Simulation summary

AgF6Na2Tl (R3) was studied in HSE, where its unit cell volume (hexagonal axes) equals 459.9 Å³ and its number of formula units Z equals 3.
ordered In0.8Ga0.2N (I-4) was studied in SevenNet-l3i5+D3(BJ) (machine-learned potential), where its unit cell volume equals 297.3 Å³ and its number of atoms in the cell equals 20.